Mn₂B (I4/mcm, No. 140) by PBEsol+DMFT => Sommerfeld coefficient γ 7.389 mJ/(mol K²); vs measured: Mn2B (phase not stated): Sommerfeld coefficient 13.761 mJ/(mol K²)